With r2SCAN, we obtain for AlMnW (No. 107) a B_0 of 178 GPa. With r2SCAN, we obtain for AlGa4Pd3La2 (No. 115) a B_0 of 101 GPa. With HSE06, we obtain for Mn2Pd3Ge (P-3m1) (at 6 GPa) a B_0 of 165 GPa. Calculations on FrGdO2 (P63/mmc) with r2SCAN yield a B_0 of 81 GPa. Calculations on C7H13FeNO9 (No. 2) with r2SCAN+U+rVV10 yield a B_0 of 26 GPa. Calculations on InTl2Sc6S3 (No. 12) with MACE-MPA-0 (machine-learned potential) yield a B_0 of 72 GPa. Calculations on Nb9IrS20 (No. 2) with r2SCAN+rVV10 yield a B_0 of 42 GPa. Calculations on Sc8SiC5 (No. 82) with PET-OMat-S (machine-learned potential) yield a B_0 of 97 GPa.